Simulation summary

Zn₇CuO₈ (P4/mmm) by MACE-MPA-0 (machine-learned potential) => cell volume V (16 atoms) 161.9 Å³
Y₂Sc₂O₄(OH)₂Se (Amm2) by vdW-DF-cx => volume of the conventional unit cell (Z = 2) 344.8 Å³
La₆AuIn₂ (P6̄2m) by HISS => cell volume (9 atoms) 298.9 Å³
C₆H₁₂N₂S₄ (P1̄) by r²SCAN+D3(BJ) => volume of the conventional unit cell 250.8 Å³, number of atoms in the cell 24
In2O (Pn-3m) by optB88-vdW+U => conventional cell volume 136.1 Å³, number of atoms in the cell 6
zincblende AlP (F4̄3m) by PW91 => cell volume V 166.7 Å³, number of formula units Z 4
C12H10Cu2N4O8 (P21/c) by r²SCAN+rVV10 => volume of the conventional unit cell 692.6 Å³, number of formula units Z 2, volume per atom 9.620 Å³
Cs3Au2I (C2/c) by PET-MAD-S 1.6 (machine-learned potential) => cell volume 1214 Å³, number of atoms in the cell 24
Ta₃Ni₂Ge (Fd3̄m) by r2SCAN meta-GGA => cell volume V (Z = 16) 1408 Å³
Ti10Sn3Bi3 (P-62m) by r2SCAN meta-GGA => unit cell volume 314.6 Å³, number of formula units Z 1
In₂Ga₂Sb₃P (R3m) by DFT (PBE) => unit cell volume (hexagonal axes, 24 atoms) 741.4 Å³, volume per atom 30.89 Å³
Pd₃Sb₂ (Ibam) by DFT (PBEsol) => cell volume 372.3 Å³, number of formula units Z 4
UFe₄Al₈ (I4/mmm) by DFT (PBE) => unit cell volume (Z = 2) 378.8 Å³
Ba₂Ca₃Co₉ (R3m) by DFT (PBE) => unit cell volume (hexagonal axes, 42 atoms) 793.0 Å³, volume per atom 18.88 Å³
CrCo₂Zn₃ (Cmmm) by DFT (PBEsol) => unit-cell volume 145.0 Å³, number of atoms in the cell 12
CaIrInH₆ (F4̄3m) by r2SCAN meta-GGA => unit cell volume (Z = 4) 431.3 Å³, volume per atom 11.98 Å³
Ba2TmSbO6 (Fm-3m) by r2SCAN meta-GGA => unit-cell volume (40 atoms) 586.4 Å³, volume per atom 14.66 Å³
ZrSi (Cmmm) by MACE-MPA-0 (machine-learned potential) => unit cell volume (4 atoms) 72.85 Å³
SrCa₂F₆ (P3̄1m) by r2SCAN meta-GGA => volume of the unit cell 151.2 Å³, number of formula units Z 1
TiZrCrMo₃ (R3m) by MS-PBEl => unit cell volume (hexagonal axes, 18 atoms) 299.7 Å³
AsSbI₆ (R3) by SevenNet-0+D3(BJ) (machine-learned potential) => unit cell volume (hexagonal axes, Z = 3) 942.6 Å³
Pt₃Sb₂ (Ibam) by PET-MAD-S 1.6 (machine-learned potential) => conventional cell volume (Z = 4) 388.8 Å³
CdHgSn₂Se₂ (Pm) by HSEsol => unit cell volume 156.5 Å³, number of formula units Z 1
CrB-type NbB by r²SCAN-L => conventional cell volume (Z = 4) 91.41 Å³
AgCu3Al3 (R3m) by SevenNet-l3i5 (machine-learned potential) => unit cell volume (hexagonal axes) 300.8 Å³, number of formula units Z 3
Na₂C₂O₅ (P2₁) by r2SCAN meta-GGA => volume of the conventional unit cell 207.4 Å³, number of formula units Z 2, volume per atom 11.52 Å³
antiperovskite Mn₄N (Pm3̄m) by r2SCAN meta-GGA => unit cell volume 62.70 Å³, number of formula units Z 1
Y₃Sc₂In₂N₇ (I4/mmm) by SevenNet-l3i5 (machine-learned potential) => unit-cell volume 378.1 Å³, number of atoms in the cell 28, volume per atom 13.50 Å³
V₂HfTa₂C₅ (Immm) by r2SCAN meta-GGA => cell volume 211.5 Å³, number of formula units Z 2, volume per atom 10.57 Å³
BaLaAuTe₃ (Cmcm) by r²SCAN+rVV10 => unit-cell volume (24 atoms) 805.7 Å³
TiVIr₆ (P6̄m2) by SevenNet-0 (machine-learned potential) => unit cell volume 115.0 Å³, number of formula units Z 1
BaIrPtS₆ (P312) by r2SCAN meta-GGA => unit cell volume (9 atoms) 227.9 Å³, volume per atom 25.32 Å³